Simulation summary

CsNa2P (Fm-3m, #225) / HSEsol / cell volume V (16 atoms): 420.8 Å³ / volume per atom: 26.30 Å³
Cd4S3Te (Pm, #6) / Stillinger-Weber (force field) / cell volume V: 215.2 Å³ / number of formula units Z: 1 / volume per atom: 26.90 Å³